First-principles data

Zr2TiN4 [P2/m] / DFT-r2SCAN / total magnetic moment per atom: 0.00 μB per atom
ordered Cs$_{1.5}$Rb$_{0.5}$AgBi [Pm] / DFT-r2SCAN / lowest zone-center optical phonon frequency (negative if imaginary): 23.83 cm⁻¹
ZnInAlS$_4$ [I-4] / DFT-r2SCAN / nearest-neighbour bond length d(Al–S): 2.26 Å / nearest-neighbour bond length d(Zn–S): 2.34 Å / nearest-neighbour bond length d(In–S): 2.48 Å
Li$_8$Nb$_2$O$_9$ [P-1] / DFT-r2SCAN / energy above the ground-state hull: 0.0 meV atom⁻¹ / cohesion energy: 5.23 eV/atom / theoretical density: 3.56 g/cc
K4NaMg3F12 [Im-3m] / DFT-HSE06 / calculated spin-resolved band gap (one channel): 9.71 eV
Ti$_6$CS$_2$ [C2/m] / DFT-r2SCAN / C$_{46}$: 8.6 GPa
Tl2YBiSe4 [P2/m] / r²SCAN+rVV10 / electric field gradient (EFG) V$_{zz}$ at yttrium nuclei: 1.05 ×10²¹ V/m² / (V$_{xx}$ − V$_{yy}$)/V$_{zz}$ at the Y site: 0.38 / electric field gradient (EFG) V$_{zz}$ at bismuth nuclei: 5.50 ×10²¹ V/m² / (V$_{xx}$ − V$_{yy}$)/V$_{zz}$ at the Bi site: 0.45 / magnitude of C$_Q$(Bi): 56.1 MHz / highest-frequency Bi NQR line: 9.20 MHz
NiNb$_3$S$_6$ [P6$_3$22] / DFT-r2SCAN / mean Bader atomic volume of nickel: 10.2 Å3 / mean Bader atomic volume of niobium: 13.0 Å3 / mean Bader atomic volume of sulfur: 20.9 Å3
CsCu$_2$Br$_3$ [Cmcm], conduction-band electrons / HSE06 + spin-orbit coupling / S (300 K, doping 1e+18 cm⁻³): -352 uV/K / S (300 K, doping 1e+19 cm⁻³): -168 uV/K / S (300 K, doping 1e+20 cm⁻³): -48 uV/K
Mg3Ti2O7 [Cmc21] / DFT-r2SCAN / dimensionless Fröhlich coupling strength for electrons: 4.14 / binding energy of the electron polaron: 353 meV / polaron effective mass m*$_p$ (electron): 9.1 m_0 / hole Fröhlich coupling constant: 3.80 / hole polaron binding energy: 334 meV / average LO phonon energy: 81 meV
Y$_3$CuO$_6$ [P-1] / DFT-PBEsol / electron effective mass m*: 2.15 m_0
D023 ZrAl3 [I4/mmm], on the r2SCAN structure / RPA / binding energy per atom relative to free atoms: 4.42 eV/atom
cubic Sc2O3 [Ia-3] / r²SCAN0 / ε$_∞$: 3.76 / lowest zone-centre optical mode frequency: 173 cm⁻¹ / wavenumber of the highest vibrational mode at the Brillouin zone center with TO–LO splitting: 748 cm⁻¹ [observed: electronic permittivity = 3.96 (square of refractive index)]
CuMn2(PO4)3 [P-1] / r²SCAN+U / hole effective mass at 19° from the normal to the ac plane: 16 m_0 / hole effective mass at 17° from [1−1−1]: 33 m_0
Ag$_3$BiTe$_4$ [C2/m], (001) face, outermost layer Ag$_2$Te$_2$, subsurface Te / r²SCAN+rVV10 / work function: 5.29 eV
Cu$_5$In$_2$Sn [I4/mmm] / PET-OMat-S (machine-learned potential) / elastic constant C$_{11}$: 85.49 GPa / elastic constant C$_{12}$: 91.07 GPa / elastic constant C$_{13}$: 83.87 GPa / elastic constant C$_{33}$: 120.6 GPa / elastic constant C$_{44}$: 41.47 GPa